Calculated properties

Within r2SCAN with HSE06 band edges, antisite Bi on the Ba sublattice in Ba3Bi2(PO4)4 in #15 (4e site (0, 0.05, 0.25)) is found to have a transition level above valence band (+1/0) of 3.83 eV and a transition level below conduction band (+1/0) of 1.70 eV.
Within HSE06, substitutional Fe on the Mg site in MgHg2S3 in #36 is found to have a transition level above valence band (+1/0) of 0.86 eV and a transition level below conduction band (+1/0) of 0.89 eV.
Substitutional N on the S site in BaCu2GeS4 in #152 (multiplicity 6, Wyckoff letter c, fractional position 0.09, 0.76, 0.5) was studied in DD-RSH-CAM, where its transition level above valence band (0/-1) equals 1.36 eV and its transition level below conduction band (0/-1) equals 1.70 eV.
An O self-interstitial in Mg3Nb2O8 in #64 was studied in r2SCAN with HSE06 band edges, where its transition level above valence band (-1/-2) equals 3.20 eV and its transition level below conduction band (-1/-2) equals 2.91 eV.
S on Cd's site in Cd5TeS4 in I-4m2 (site 4e at 0 0 0.19) was studied in r2SCAN+rVV10 with HSE06 band edges, where its transition level above valence band (+1/0) equals 0.04 eV, its transition level below conduction band (+1/0) equals 1.34 eV, its transition level above valence band (0/-2) equals 1.26 eV and its transition level below conduction band (0/-2) equals 0.12 eV.
A vacancy of O next to interstitial H in bixbyite In2O3 in Ia-3 was studied in r2SCAN (remark: the atom fills the vacancy), where its transition level above valence band (+3/+1) equals 1.18 eV.
A vacancy on the Ni sublattice in O1-NiO2 in #164 was studied in HSE06, where its transition level above valence band (+1/0) equals 1.63 eV, its transition level below conduction band (+1/0) equals 0.85 eV, its transition level above valence band (0/-1) equals 2.07 eV, its transition level below conduction band (0/-1) equals 0.41 eV, its transition level above valence band (-1/-2) equals 2.35 eV and its transition level below conduction band (-1/-2) equals 0.13 eV.
Within HSE06, Li on Cd's site in CdZnGe2P4 in I-4 is found to have a transition level above valence band (0/-1) of 0.03 eV and a transition level below conduction band (0/-1) of 1.82 eV.
Substitutional F on the O site in MgSn2O5 in #63 (on the 8f position with (x, y, z) = (0, 0.05, 0.12)) was studied in HSE06, where its transition level above valence band (+1/0) equals 3.55 eV and its transition level below conduction band (+1/0) equals 0.05 eV.
Antisite Se on the Zn sublattice in hexagonal ZnSe was studied in r2SCAN with HSE06 band edges, where its transition level above valence band (+2/+1) equals 0.16 eV, its transition level below conduction band (+2/+1) equals 2.30 eV, its transition level above valence band (+1/0) equals 0.57 eV, its transition level below conduction band (+1/0) equals 1.89 eV, its transition level above valence band (0/-1) equals 1.82 eV and its transition level below conduction band (0/-1) equals 0.64 eV.
Substitutional N on the O site in C11H10O3 in #4 (2a site at (0.21, 1.0, 0.91)) was studied in HSE06, where its transition level above valence band (0/-1) equals 1.60 eV and its transition level below conduction band (0/-1) equals 1.05 eV.
Within HSE06, interstitial O in Y3BiO7 in P-1 is found to have a transition level above valence band (+2/0) of 0.68 eV, a transition level below conduction band (+2/0) of 2.37 eV, a transition level above valence band (0/-2) of 2.02 eV and a transition level below conduction band (0/-2) of 1.03 eV.
Within HSE06, substitutional Mg on the Y site in Y3O4Br in #63 (multiplicity 4, Wyckoff letter c, fractional position 0, 0.38, 0.25) (remark: further charges may be stable) is found to have a transition level above valence band (0/-1) of 1.18 eV and a transition level below conduction band (0/-1) of 4.59 eV.
Substitutional Cl on the O site in CaZnO2 in #33 (4a site at (0.1, 0.14, 0.45)) was studied in HSE06, where its transition level above valence band (+1/0) equals 3.77 eV and its transition level below conduction band (+1/0) equals 0.07 eV.
Antisite Zr on the Ba sublattice in Ruddlesden-Popper Ba2ZrO4 in #139 was studied in HSE06 (remark: further charges may be stable), where its transition level above valence band (+2/+1) equals 4.21 eV, its transition level below conduction band (+2/+1) equals 0.39 eV, its transition level above valence band (+1/0) equals 4.46 eV and its transition level below conduction band (+1/0) equals 0.14 eV.
Within HSE06, substitutional Te on the Si site in SiO2 glass (mean value for the sites sampled) (remark: this method failed its lab check; a learned potential made the glass; HSE06 spreads holes too much in silica) is found to have a transition level above valence band (+2/+1) of 0.35 eV, a transition level below conduction band (+2/+1) of 7.14 eV, a transition level above valence band (+1/0) of 1.21 eV, a transition level below conduction band (+1/0) of 6.28 eV, a transition level above valence band (0/-1) of 5.80 eV and a transition level below conduction band (0/-1) of 1.69 eV.
Within HSE06, substitutional C on the As site in AgAl3As2Se2 in #115 is found to have a transition level above valence band (0/-1) of 0.14 eV and a transition level below conduction band (0/-1) of 1.92 eV.
Within r2SCAN with HSE06 band edges, substitutional C on the O site in β-SnB4O7 (Wyckoff 4b, (x, y, z) = (0.22, 0.87, 0.27)) (remark: further charges may be stable) is found to have a transition level above valence band (0/-1) of 1.01 eV, a transition level below conduction band (0/-1) of 3.79 eV, a transition level above valence band (-1/-2) of 2.35 eV and a transition level below conduction band (-1/-2) of 2.44 eV.
Antisite Bi on the Tl sublattice in TlBiTe2 in #166 was studied in HSE06 (remark: further charges may be stable), where its transition level above valence band (+2/+1) equals 0.67 eV, its transition level below conduction band (+2/+1) equals 0.00 eV, its transition level above valence band (+1/0) equals 0.67 eV and its transition level below conduction band (+1/0) equals 0.00 eV.
Within r2SCAN+rVV10 with HSE06 band edges, interstitial H in MgCd3Te4 in #121 is found to have a transition level above valence band (+1/-1) of 1.14 eV and a transition level below conduction band (+1/-1) of 0.87 eV.
Within r2SCAN with HSE06 band edges, Ta on Al's site in CaAlTaO5 in C2/c (remark: further charges may be stable) is found to have a transition level above valence band (+2/0) of 4.45 eV and a transition level below conduction band (+2/0) of 1.09 eV.
Substitutional N on the O site in NaI3O8 in #81 (Wyckoff site 4h, x = 0.09, y = 0.73, z = 0.14) was studied in r2SCAN with HSE06 band edges (remark: further charges may be stable), where its transition level above valence band (+3/+2) equals 1.68 eV, its transition level below conduction band (+3/+2) equals 2.97 eV, its transition level above valence band (+2/-1) equals 1.95 eV and its transition level below conduction band (+2/-1) equals 2.70 eV.
Interstitial H in SrBi2O4 in #12 was studied in r2SCAN+rVV10 with HSE06 band edges, where its transition level above valence band (+1/-1) equals 3.23 eV and its transition level below conduction band (+1/-1) equals 0.50 eV.
An O–S defect pair (O_{i}–S_{O}) in baddeleyite-type HfO2 was studied in r2SCAN (remark: S_O–O_i(+2) has rearranged away from the named sites; S_O–O_i(0) has rearranged away from the named sites), where its transition level above valence band (+2/0) equals 2.13 eV.